Computed values

HSE06 hybrid DFT run on K2Fe(SeO4)2·2H2O [P-1] finished: computed band gap = 3.13 eV